{"formula": "ordered Rb0.5K0.5TlO", "sg": "Cm", "xc": "r2SCAN", "RMS atomic displacement (Rb, a axis, 298 K) [angstrom]": 0.144, "b-axis RMS displacement of Rb at 298 K [angstrom]": 0.134, "√⟨u_c²⟩ of Rb at 298 K [angstrom]": 0.138, "RMS atomic displacement (K, a axis, 298 K) [angstrom]": 0.154, "b-axis RMS displacement of K at 298 K [angstrom]": 0.143, "√⟨u_c²⟩ of K at 298 K [angstrom]": 0.146}
{"formula": "K4Na2O6Te", "sg": "P21/c", "xc": "r2SCAN", "RMS atomic displacement (Te, a axis, 298 K) [angstrom]": 0.072, "b-axis RMS displacement of Te at 298 K [angstrom]": 0.077, "√⟨u_c²⟩ of Te at 298 K [angstrom]": 0.069, "RMS atomic displacement (O, a axis, 298 K) [angstrom]": 0.104, "b-axis RMS displacement of O at 298 K [angstrom]": 0.109, "√⟨u_c²⟩ of O at 298 K [angstrom]": 0.099}
{"formula": "Ba3GdInS6", "sg": "R-3c", "xc": "r2SCAN+rVV10", "√⟨u_c²⟩ of S at 298 K [angstrom]": 0.092, "rms displacement of S perpendicular to c at 298 K [angstrom]": 0.100}
{"formula": "K2Mn3Te4", "sg": "Ibam", "xc": "r2SCAN+rVV10", "RMS atomic displacement (Te, a axis, 298 K) [angstrom]": 0.138, "b-axis RMS displacement of Te at 298 K [angstrom]": 0.139, "√⟨u_c²⟩ of Te at 298 K [angstrom]": 0.136}
{"formula": "ordered BaTe0.2S0.8", "sg": "C2/m", "xc": "r2SCAN+rVV10", "RMS atomic displacement (Ba, a axis, 298 K) [angstrom]": 0.103, "b-axis RMS displacement of Ba at 298 K [angstrom]": 0.101, "√⟨u_c²⟩ of Ba at 298 K [angstrom]": 0.103, "RMS atomic displacement (Te, a axis, 298 K) [angstrom]": 0.103, "b-axis RMS displacement of Te at 298 K [angstrom]": 0.104, "√⟨u_c²⟩ of Te at 298 K [angstrom]": 0.100}
{"formula": "C2H6ClCuSe", "sg": "P21/c", "xc": "r2SCAN+rVV10", "RMS atomic displacement (Cl, a axis, 298 K) [angstrom]": 0.176, "b-axis RMS displacement of Cl at 298 K [angstrom]": 0.185, "√⟨u_c²⟩ of Cl at 298 K [angstrom]": 0.175}
{"formula": "KNiPS4", "sg": "P42/mnm", "xc": "r2SCAN+rVV10", "√⟨u_c²⟩ of S at 298 K [angstrom]": 0.166, "rms displacement of S perpendicular to c at 298 K [angstrom]": 0.169}
{"formula": "perovskite DyO3V", "xc": "r2SCAN+U", "RMS atomic displacement (Dy, a axis, 298 K) [angstrom]": 0.059, "b-axis RMS displacement of Dy at 298 K [angstrom]": 0.067, "√⟨u_c²⟩ of Dy at 298 K [angstrom]": 0.066, "RMS atomic displacement (V, a axis, 298 K) [angstrom]": 0.055, "b-axis RMS displacement of V at 298 K [angstrom]": 0.056, "√⟨u_c²⟩ of V at 298 K [angstrom]": 0.057}